crystal & space group & system & method & remark & result \\
\hline
zinc-blende GaAs & F-43m & S on As's site next to Si on Ga's site & hybrid DFT (HSE06) & shallow levels aren't counted & highest stable charge state 2 e; most negative stable charge state 0 e \\
double perovskite IrCaBa₂O₆(111) slab & - & terminated by a half layer of Ca, with Ba beneath & DFT (r2SCAN) & - & surface energy per unit area 1.2 J/m^2 \\
MgSi₁₆O₃₂ & #10 & - & DFT (r2SCAN) & - & electric field gradient (EFG) V_zz at magnesium nuclei -0.023 ×10²¹ V/m²; asymmetry parameter of the electric field gradient at Mg 0.34; absolute value of the nuclear quadrupole coupling constant of magnesium 0.112 MHz; frequency of the uppermost Mg NQR line 0.033 MHz \\
WTa₅As₂ & #71 & - & DFT (r2SCAN) & - & DOS at E_F with SOC 0.64 per eV per atom \\
amorphous O₆₃.₆₄Zr₁₈.₁₈Al₁₈.₁₈ & - & Sn_Al defect & hybrid DFT (HSE06) & this method missed its lab check; a learned potential made the glass & standard deviation of the vertical 0 → +1 trap level above the valence band edge, taken over sites 0.68 eV; standard deviation of the vertical 0 → -1 trap level above the valence band edge, taken over sites 0.42 eV; standard deviation of the vertical -1 → 0 trap level above the valence band edge, taken over sites 0.21 eV \\
Pt₆RhCo₅ & #71 & - & DFT (r2SCAN) & - & calculated fundamental gap including spin–orbit effects 0.00 eV \\
Si5CGe4 & R3m & - & SevenNet-l3i5 (machine-learned potential) & - & elastic modulus C44 40.00 GPa; ν_H 0.305; empirically estimated Vickers hardness 5.551 GPa; longitudinal sound velocity v_l (polycrystalline) 5.902 km/s; polycrystalline shear wave velocity 3.125 km/s; θ_D from the mean sound velocity 386.1 K \\
InMg₂AgSe₄ & #8 & Al_Mg defect, site 2a at 0.74 0 0.09, in the growth that favours it most & r2SCAN+rVV10 with HSE06 band edges & - & formation energy (E_F = E_g/2) 0.18 eV \\
SbXeF₇ & #14 & - & hybrid DFT (HSE06) & - & calculated band gap 4.7 eV \\
Cu₄ScGd & #58 & - & HSE12s & - & net magnetic moment μ 1.2 μ_B/atom \\
C12H10N2O3 & P-1 & - & DFT (r2SCAN) & - & r²SCAN energy gap without spin-orbit interaction 2.20 eV \\
Al₄V₄Nb₃Ta & #25 & -0.5% biaxial strain in the (001) plane & DFT (r2SCAN) & - & lowest optical-branch frequency at the BZ center (negative for an imaginary mode) 96.68 cm-1 \\
CsAs₄F₁₃ & #82 & - & r2SCAN shifted to the HSE06 gap & - & direct absorption edge (α = 1 μm⁻¹) 7.09 eV; calculated absorption onset relative to the band gap 0.22 eV; direct absorption edge (α = 10 μm⁻¹) 7.14 eV; α at 589 nm (direct transitions only) 0.00 per μm; ideal solar cell efficiency for a 0.5 μm thick absorber with direct absorption only 0.0 % \\
NiCoLaAs₂ & #119 & - & hybrid DFT (HSE06) & doubtful & lowest optical-branch frequency at the BZ center (negative for an imaginary mode) 97.13 cm-1 \\
Ag₂Pd₇Ca₃ & #166 & - & DFT (r2SCAN) & - & first-neighbor distance r(Pd–Pd) 2.68 Å; shortest Pd–Ag distance 2.75 Å; shortest Ca–Pd distance 3.08 Å; shortest Ca–Ag distance 3.13 Å \\
InFeLa₄ & #71 & - & DFT (r2SCAN) & - & lanthanum 5d occupation number per atom 2.3; La 5d-band center vs. E_F (occupied states) -1.36 eV; lanthanum 4f occupation number per atom 0.1; La 4f-band center vs. E_F (occupied states) -1.02 eV; iron 3d occupation number per atom 6.7; Fe 3d-band center vs. E_F (occupied states) -2.31 eV \\
Re₃U₅C₈ & #127 & - & DFT (r2SCAN) & - & net magnetic moment μ 0.1 μ_B/atom \\
AlAgLa & #12 & - & DFT (r2SCAN) & - & 44 component of the elastic stiffness tensor in Voigt notation 24.2 GPa; 55 component of the elastic stiffness tensor in Voigt notation 20.9 GPa; 66 component of the elastic stiffness tensor in Voigt notation 33.4 GPa; 15 component of the elastic stiffness tensor in Voigt notation 6.4 GPa; 25 component of the elastic stiffness tensor in Voigt notation 5.6 GPa; 35 component of the elastic stiffness tensor in Voigt notation -1.8 GPa \\
GaSr₃PO₃ & #194 & - & r2SCAN+D4 & - & lowest optical-branch frequency at the BZ center (negative for an imaginary mode) -160.0 cm-1 \\
C₁₃H₂₁ClO₄ & #2 & - & r2SCAN+rVV10 & - & bulk modulus K 12 GPa \\
CH10Cl3MnNO2 & P21/c & - & hybrid DFT (HSE06) & - & calculated band gap 5.7 eV \\
AlGa₃In₂As₆ & #21 & - & hybrid DFT (HSE06) & - & longest center-to-vertex distance in the Al coordination polyhedron 2.466 Å \\
Lu₂B & #225 & - & SevenNet-l3i5 (machine-learned potential) & - & elastic modulus C44 52.79 GPa; ν_H 0.345; longitudinal sound velocity v_l (polycrystalline) 3.598 km/s; polycrystalline shear wave velocity 1.749 km/s; θ_D from the mean sound velocity 213.7 K \\
GaIn₂Ag₃Au₃Y₃ & #44 & - & SOGGA & - & formation enthalpy -0.6 eV atom⁻¹ \\